{"formula": "C12H8N4Nd2O14", "sg": "C2/c, no. 15", "xc": "r2SCAN+rVV10", "remark": "4f levels left out", "ΔE_hull [meV/atom]": 116, "density [g/cm3]": 2.60}
{"formula": "C28H28Cl2Sn2", "sg": "P-1, no. 2", "xc": "r2SCAN+rVV10", "ΔE_hull [meV/atom]": 174, "E_coh [eV atom⁻¹]": 4.88, "density [g/cm3]": 1.75, "formation energy E_f calculated with spin–orbit coupling (SOC) [eV atom⁻¹]": -0.036}
{"formula": "Rb2NaMoCl6", "sg": "Fm-3m, no. 225", "xc": "r2SCAN+U+rVV10", "ΔE_hull [meV/atom]": 0.0, "density [g/cm3]": 3.11}
{"formula": "CeBiFe2O6", "sg": "Pc, no. 7", "xc": "r2SCAN+U", "ΔE_hull [meV/atom]": 40, "density [g/cm3]": 7.63}
{"formula": "TiVIrAl", "sg": "F-43m, no. 216", "xc": "r2SCAN", "ΔE_hull [meV/atom]": 0.0, "E_coh [eV atom⁻¹]": 5.89, "density [g/cm3]": 9.08, "formation energy E_f calculated with spin–orbit coupling (SOC) [eV atom⁻¹]": -0.870}
{"formula": "Ba3ScIrO6", "sg": "R-3c", "xc": "r2SCAN", "ΔE_hull [meV/atom]": 0.0, "E_coh [eV atom⁻¹]": 5.84, "density [g/cm3]": 7.28, "formation energy E_f calculated with spin–orbit coupling (SOC) [eV atom⁻¹]": -2.726}
{"formula": "Rb2MgP2Se6", "sg": "P21/c, no. 14", "xc": "r2SCAN+rVV10", "ΔE_hull [meV/atom]": 0.0, "E_coh [eV atom⁻¹]": 3.32, "density [g/cm3]": 3.86}
{"formula": "Cs2Mg(SeO3)2", "sg": "R-3m, no. 166", "xc": "r2SCAN", "ΔE_hull [meV/atom]": 0.0, "E_coh [eV atom⁻¹]": 3.97, "density [g/cm3]": 4.67}
{"formula": "C6H7N3", "sg": "P21/c, no. 14", "xc": "r2SCAN+rVV10", "ΔE_hull [meV/atom]": 278, "E_coh [eV atom⁻¹]": 4.75, "density [g/cm3]": 1.31}
{"formula": "C15H15NO5", "sg": "P-1", "xc": "r2SCAN+rVV10", "ΔE_hull [meV/atom]": 211, "E_coh [eV atom⁻¹]": 5.01, "density [g/cm3]": 1.49}
{"formula": "KTcF6", "sg": "P312, no. 149", "xc": "r2SCAN", "ΔE_hull [meV/atom]": 22, "E_coh [eV atom⁻¹]": 4.13, "density [g/cm3]": 2.80}
{"formula": "C13H11ClN2OPt", "sg": "P-1", "xc": "r2SCAN+rVV10", "ΔE_hull [meV/atom]": 228, "E_coh [eV atom⁻¹]": 5.13, "density [g/cm3]": 2.56, "formation energy E_f calculated with spin–orbit coupling (SOC) [eV atom⁻¹]": -0.102}